| Formula | Space group | Functional | Mixing enthalpy with respect to P3̄m1 Mg₃Sb₂ and P3̄m1 Mg₃Bi₂ [meV per atom] |
|---|---|---|---|
| Mg₆BiSb₃ | Cm | DFT (PBE) | 2.031 |